crystal; symmetry; case; functional; remark; a-axis lattice thermal conductivity of a single 100 nm grain [W/(m K)]; lattice contribution to the thermal conductivity along b within one grain of size 100 nm [W/(m K)]; κ_L along c in a single 100 nm grain [W/(m K)]
monoclinic GeAs; -; calculated at 300 K; r2SCAN+rVV10; -; 2.2; 14; 2.9
GaCrS3; C2/c; calculated at 300 K; r2SCAN; -; 2.3; 2.6; 3.9
PtAsS4; C2/m; calculated at 300 K; r2SCAN+rVV10; "metallic, and in good metals electrons carry most of the heat; the lattice part leaves out scattering by electrons, so may be too high"; 0.80; 6.8; 7.9
ZrAs2O7; C2/c; at 300 K; r2SCAN; -; 4.0; 2.5; 4.0
LaMnSbO; P4/nmm; calculated at 600 K; r2SCAN; -; 2.8; 2.8; 1.1
BaMnIrO6; P312; at 600 K; r2SCAN+U; -; 2.7; 2.7; 1.4
CoPS; Pbca; at 600 K; r2SCAN; -; 13; 13; 11
Li10Zn4O9; P42/nmc; calculated at 300 K; r2SCAN; -; 3.3; 3.3; 4.8
BaSrTeSe; R3m; calculated at 600 K; r2SCAN+rVV10; -; 1.9; 1.9; 2.0
BeGeSb2; I-42d; calculated at 600 K; r2SCAN+rVV10; -; 6.6; 6.6; 5.8
Cs2Rb2ZnBi2; R-3m; calculated at 300 K; r2SCAN+rVV10; -; 0.39; 0.39; 0.38
ZnPdTeO6; P-31c; calculated at 300 K; r2SCAN; -; 7.0; 7.0; 3.8